Simulation summary

Q: What does r²SCAN give for Pt3Rh4Co2 (space group C2/m)?
A: The nearest neighbours (Co–Pt) is 2.59 Å, the nearest neighbours (Co–Rh) is 2.61 Å and the nearest neighbours (Rh–Pt) is 2.66 Å.